Calculated properties

GGA-PBEsol run on Al5Cu4Ir [P4/m] finished: volume of the unit cell (10 atoms) = 129.6 Å³, volume per atom = 12.96 Å³
PET-OMat-S+D3(BJ) (machine-learned potential) run on Bi4Sb2Se9 [Cm] finished: volume of the unit cell = 831.7 Å³, number of atoms in the cell = 30
GGA-PBE run on Hg2S3SeZn2 [Pmm2] finished: cell volume = 193.7 Å³, number of atoms in the cell = 8
MACE-MPA-0 (machine-learned potential) run on NaPSr [P-62m] finished: unit cell volume = 230.5 Å³, number of formula units Z = 3
r²SCAN run on Ba4Bi3O11 [Amm2] finished: conventional cell volume (Z = 2) = 660.2 Å³
HSE run on CdMg2SSe2 [Cmc2_1] finished: unit cell volume = 623.5 Å³, number of atoms in the cell = 24
r²SCAN run on PdSe [Fm-3m] finished: unit cell volume (8 atoms) = 145.1 Å³, volume per atom = 18.13 Å³
GGA-PBEsol run on CoNi8Ru3 [Pmmm] finished: unit cell volume = 133.7 Å³, number of atoms in the cell = 12, volume per atom = 11.14 Å³
mBEEF run on CuPdV2 [P4/mmm] finished: unit cell volume (Z = 1) = 52.06 Å³, volume per atom = 13.02 Å³
BKS (force field) run on O2Si [C2] finished: unit cell volume (Z = 8) = 423.4 Å³
PET-MAD-S 1.6 (machine-learned potential) run on Cd4STe3 [R3m] finished: unit cell volume (hexagonal axes) = 782.0 Å³, number of formula units Z = 3, volume per atom = 32.58 Å³
r²SCAN run on NiAs-type MgTe [P6_3/mmc] finished: volume of the unit cell (Z = 2) = 105.0 Å³
EAM (force field) run on Au4MgPd4 [I4/mmm] finished: unit cell volume (18 atoms) = 293.5 Å³
GGA-PBEsol run on LuSc5Se4S4 [P-1] finished: volume of the unit cell (14 atoms) = 291.7 Å³, volume per atom = 20.83 Å³
r²SCAN run on Au2F4O2Ru [C2/m] (remark: doubtful: it relaxed to a cell whose proportions differ from the given one's by over 8%) finished: unit-cell volume = 303.1 Å³, number of formula units Z = 2
r²SCAN run on Ac3Ir7B2 [R-3m] finished: unit cell volume (hexagonal axes, 36 atoms) = 626.0 Å³
r2SCAN+U+rVV10 run on Br8Fe2PdTl [Cm] finished: cell volume (Z = 2) = 725.3 Å³, volume per atom = 30.22 Å³
r2SCAN+D4 run on Hg3Sb2F12 [P-1] finished: cell volume (17 atoms) = 316.9 Å³
r²SCAN run on Ca6Mg2N [Fm-3m] finished: cell volume = 1105 Å³, number of formula units Z = 4
r²SCAN run on hexagonal Ag2O [P-3m1] finished: volume of the conventional unit cell (3 atoms) = 42.72 Å³
PET-MAD-S 1.6 (machine-learned potential) run on YScN2 [C2/m] finished: conventional cell volume (24 atoms) = 314.3 Å³, volume per atom = 13.10 Å³
SOGGA11 run on CuGe2SSe2 [Imm2] finished: unit-cell volume = 218.2 Å³, number of atoms in the cell = 12
r²SCAN run on B2IrPtTi4 [I4/mcm] finished: cell volume = 420.8 Å³, number of formula units Z = 4, volume per atom = 13.15 Å³
HSE run on orthorhombic perovskite LaO3Y finished: unit cell volume (20 atoms) = 303.6 Å³, volume per atom = 15.18 Å³
PET-OMat-S+D3(BJ) (machine-learned potential) run on Hg4SSe2Te [Cm] finished: unit cell volume = 477.1 Å³, number of formula units Z = 2
GGA-PBEsol run on Nb3O12Sn2Ta [P1] finished: cell volume V = 232.0 Å³, number of formula units Z = 1, volume per atom = 12.89 Å³
GGA-PBEsol run on Co4Ga3Ge [P4/mmm] finished: cell volume = 92.67 Å³, number of formula units Z = 1, volume per atom = 11.58 Å³
r2SCAN+rVV10 run on Be2Se3Zn [P3m1] finished: volume of the unit cell = 113.0 Å³, number of atoms in the cell = 6, volume per atom = 18.84 Å³
r²SCAN run on Pt2Sn3Sr2 [C2/m] finished: volume of the conventional unit cell (Z = 2) = 351.1 Å³
r²SCAN run on Au2LaSi2 [I4/mmm] finished: cell volume V (Z = 2) = 195.7 Å³
DFT-LDA run on OSn [Pmn2_1] finished: volume of the conventional unit cell = 69.29 Å³, number of formula units Z = 2
r²SCAN run on antiperovskite AgMn3N finished: volume of the unit cell = 65.15 Å³, number of atoms in the cell = 5, volume per atom = 13.03 Å³